Calculated properties

Compound; Space group; Functional; Result
ZrMoN2; P3m1; GGA-PBEsol; "unit cell volume 130.3 Å³; number of formula units Z 3"
Au2Mo2O7; P-1; PBE0-1/3; "cell volume 359.7 Å³; number of formula units Z 2"
Li3Sr2PaSe6; C2/m; r2SCAN+rVV10; volume of the conventional unit cell (24 atoms) 608.6 Å³
TiPd2; Immm; r²SCAN; "unit cell volume 91.39 Å³; number of atoms in the cell 6"
Si13C; Imm2; GAM; "unit-cell volume 512.2 Å³; number of atoms in the cell 28; volume per atom 18.29 Å³"
BaAg4PSb; R3m; GGA-PBE; "unit cell volume (hexagonal axes, Z = 3) 495.3 Å³; volume per atom 23.59 Å³"
Bi2InO4F; C2/m; HSE; unit cell volume (Z = 2) 226.2 Å³
HfTi3N4; Pm-3m; GGA-PBEsol; "unit cell volume 79.36 Å³; number of formula units Z 1"
Y3NbO7; Cmmm; r²SCAN; volume of the conventional unit cell (Z = 2) 295.5 Å³
Rh2CdSn; Fm-3m; GGA-PBE; cell volume V (Z = 4) 269.3 Å³
Ca2PdAu; Fm-3m; r²SCAN; cell volume (16 atoms) 360.4 Å³
Ca2AgN; P21/m; r²SCAN; unit cell volume (Z = 4) 322.6 Å³
MnFeV2O7; C2; GGA-PBE; "unit cell volume 273.5 Å³; number of atoms in the cell 22"
Mn6UO12; P-1; r²SCAN; "cell volume V 215.8 Å³; number of formula units Z 1"
Ga3Se4; P2/c; r2SCAN+rVV10; unit cell volume (28 atoms) 711.5 Å³
Nb2Rh2In; I4/mmm; r²SCAN; "unit cell volume 168.7 Å³; number of atoms in the cell 10"
Cd2ZnSe3; Cmc21; GGA-PBEsol; "unit cell volume 624.1 Å³; number of atoms in the cell 24"
Sc2S; P4/nmm; r2SCAN-L; "cell volume V 122.0 Å³; number of atoms in the cell 6"
HfAg2In; F-43m; PET-OMAD-S (machine-learned potential); conventional cell volume (Z = 4) 300.1 Å³
Pb2YSbO6; Fm-3m; GGA-PBEsol; "conventional cell volume 574.1 Å³; number of formula units Z 4"
ErNiSi3; Cmmm; GGA-PBE; "cell volume 322.8 Å³; number of atoms in the cell 20; volume per atom 16.14 Å³"
Al3Mo2Cu; P4/mmm; r²SCAN; "cell volume V 88.76 Å³; number of atoms in the cell 6"
NaN3; R-3m; PET-OMAD-S (machine-learned potential); "unit cell volume (hexagonal axes) 175.8 Å³; number of formula units Z 3; volume per atom 14.65 Å³"
InB2N3; P3m1; GGA-PBEsol; "cell volume V 103.9 Å³; number of atoms in the cell 12"
Ir4PtBe16Ge3; P-43m; r²SCAN; cell volume V (Z = 1) 234.7 Å³
NaBiTi2O6 (NBT); P4mm; r²SCAN; "conventional cell volume 126.1 Å³; number of atoms in the cell 10; volume per atom 12.61 Å³"
YNbO4 (yttrium niobate); I41/amd; HSE; cell volume (24 atoms) 347.8 Å³
HfPt2; I4/mmm; SOGGA; unit-cell volume (6 atoms) 99.66 Å³
KIrS2; R-3m; r2SCAN+rVV10; cell volume V (hexagonal axes, Z = 3) 235.9 Å³
CsNb2HO5; P2; r²SCAN; "volume of the unit cell 657.9 Å³; number of formula units Z 5"
CsLiTeCl6; P312; PET-OMAD-S (machine-learned potential); cell volume V (9 atoms) 291.9 Å³
Rb2SnO3 (rubidium stannate); Cmc21; GGA-PBE; "unit cell volume 481.2 Å³; number of atoms in the cell 24"